First-principles data

We ran TPSS on neutral antisite Y on the Au sublattice (Y_{Au}) in YAuAgAl [F-43m] (32-atom cell, from the pure elements) (remark: doubtful: it includes the strain energy of another functional's geometry) and found that its E_f is 2.00 eV.
When the neutral Sr vacancy (V_{Sr}) in Sr3Nb4O12 [Im-3] (38-atom cell, from the pure elements) is calculated with optB88-vdW (remark: doubtful: it includes the strain energy of another functional's geometry), the E_f is 4.58 eV.
When the neutral Ca vacancy (V_{Ca}) in Ca11Al14O32 [C2] (site 2a at 0 0 0, Ca-rich) is calculated with DFT (r2SCAN), the E_f is 9.54 eV.
We ran DFT (r2SCAN) on the neutral Co vacancy (V_{Co}) in Zr4Co4Si7 [I4/mmm] (Co-rich) and found that its E_f is 1.91 eV.
We ran r²SCAN+rVV10 on a neutral Ag vacancy in chalcopyrite AgInSe2 [I-42d] (Ag-rich) and found that its E_f is 0.62 eV.
We ran hybrid DFT (HSE06) on a neutral interstitial H atom (H_{i}) in Hf10PtSb5 [C2] (32-atom cell, from the pure elements) (remark: doubtful: it includes the strain energy of another functional's geometry) and found that its E_f is -0.71 eV.
When the neutral Dy vacancy (V_{Dy}) in K4NdDy3Te8 [R-3m] (Dy-rich) is calculated with r²SCAN+rVV10, the E_f is 7.41 eV.
We ran hybrid DFT (HSE06) on a neutral P vacancy (next to 2 Mo, 1 Nb and 3 Ta) in TaNbMoP3 [Cm] (36-atom cell, from the pure elements) (remark: doubtful: it includes the strain energy of another functional's geometry) and found that its E_f is 4.44 eV.